DFT results

Q: What does HSE06 give for NaMnPuBr6 (P-31c)?
A: The maximum magnitude of the atomic-sphere moment μ(Pu) is 4.79 μ_B and the maximum magnitude of the atomic-sphere moment μ(Mn) is 4.56 μ_B.